Computed values

self-consistent phonons (a learned potential corrected by PBEsol, on DFT's structure as the potential relaxed it when warm) run on IrAsS (Pmn21), temperature: 300 finished: vibrational entropy at 300 K (SCPH, PBEsol-corrected ML potential) = 74.1 J/(mol K), lowest dynamically stable temperature from SCPH with a PBEsol-corrected potential = 0.0 K
self-consistent phonons (a learned potential corrected by PBEsol, on DFT's structure as the potential relaxed it when warm) run on Ru₃ZrC (Pm3̄m, #221), temperature: 300 finished: vibrational entropy at 300 K (SCPH, PBEsol-corrected ML potential) = 127.0 J/(mol K), lowest dynamically stable temperature from SCPH with a PBEsol-corrected potential = 0.0 K
self-consistent phonons (a learned potential corrected by PBEsol, on DFT's structure as the potential relaxed it when warm) run on KAu3S2 (R-3m), temperature: 300 finished: vibrational entropy at 300 K (SCPH, PBEsol-corrected ML potential) = 270.0 J/(mol K), lowest dynamically stable temperature from SCPH with a PBEsol-corrected potential = 0.0 K
self-consistent phonons (a learned potential corrected by PBEsol, on DFT's structure as the potential relaxed it when warm) run on Heusler AlHfPd₂, temperature: 300 finished: vibrational entropy at 300 K (SCPH, PBEsol-corrected ML potential) = 155.6 J/(mol K)
self-consistent phonons (a learned potential corrected by PBEsol, on DFT's structure as the potential relaxed it when warm) run on beta-NaS (P63/mmc), temperature: 300 finished: vibrational entropy at 300 K (SCPH, PBEsol-corrected ML potential) = 4.04 k_B per atom, lowest dynamically stable temperature from SCPH with a PBEsol-corrected potential = 0.0 K [lab value: Na2S2 (P-62m): standard entropy = 25 cal/(mol K) (298 K)]